Computed values

## C2Fe3Mn4Zn (#139)
r2SCAN results
magnetic moment: 20.2 μB/formula unit

## CoInLi2O4 (#12)
r2SCAN results
magnetic moment: 0.00 μB/formula unit

## KTiPI (R3m)
PBEsol results
remark: another spin order may be lower
magnetic moment: 1.0 μB/formula unit

## Fe2In3MnO9 (#63)
PBE+U results
magnetic moment: 0.00 μB/formula unit

## vanadium disulfide (#58)
PBE results
magnetic moment: 0.16 μB/formula unit

## Ta3Ni4Si2 (Cmcm)
r2SCAN results
magnetic moment: 2.78 μB/formula unit

## CsMn2SbBr2 (P-4m2)
r2SCAN results
magnetic moment: 0.00 μB/formula unit

## Mg(BH4)2 (P-3m1)
r2SCAN+rVV10 results
magnetic moment: 0.00 μB/formula unit

## H3La3N4 (#10)
r2SCAN results
magnetic moment: 0.00 μB/formula unit

## schreibersite (triiron phosphide)
r2SCAN results
magnetic moment: 7.0 μB/formula unit

## LiPd2RhRu4 (#164)
r2SCAN results
magnetic moment: 0.00 μB/formula unit

## As3O15Ta2V (#9)
r2SCAN+D4 results
magnetic moment: 0.00 μB/formula unit

## CsP5 (#26)
r2SCAN+rVV10 results
magnetic moment: 0.00 μB/formula unit

## Na2O3V (#36)
PBEsol results
magnetic moment: 1.00 μB/formula unit

## AlMn2W (#225)
LDA results
magnetic moment: 0.88 μB/formula unit

## Sc6Sn2Si (P-62m)
r2SCAN results
magnetic moment: 5.85 μB/formula unit